{"compound": "monoclinic SnIBr2", "space_group": "C2/m, #12", "method": "GLLB-SC", "hole eff. mass (directional harmonic avg.) [m_e]": 2.923}
{"compound": "monoclinic ordered SrSi0.5Ge0.5O3", "space_group": "P21, #4", "method": "MS0", "hole eff. mass (directional harmonic avg.) [m_e]": 4.389}
{"compound": "hexagonal KRbS", "space_group": "P63/mmc, #194", "method": "MS2", "hole eff. mass (directional harmonic avg.) [m_e]": 0.845}
{"compound": "Ga3AlBAs5", "space_group": "R3m", "method": "TASK", "hole eff. mass (directional harmonic avg.) [m_e]": 0.172}
{"compound": "cubic MgTiIrGa", "space_group": "F-43m, #216", "method": "r2SCAN meta-GGA", "hole eff. mass (directional harmonic avg.) [m_e]": 0.678}
{"compound": "tetragonal KCaSb", "space_group": "P4/nmm, #129", "method": "r2SCAN meta-GGA", "remark": "doubtful", "hole eff. mass (directional harmonic avg.) [m_e]": 2.253}
{"compound": "tetragonal Ba2PtH4", "space_group": "I4/mmm, #139", "method": "LAK", "remark": "doubtful", "hole eff. mass (directional harmonic avg.) [m_e]": 1.192}
{"compound": "orthorhombic iridium(III) sulfide", "space_group": "Pbcn, #60", "method": "GGA-PBEsol", "hole eff. mass (directional harmonic avg.) [m_e]": 0.801}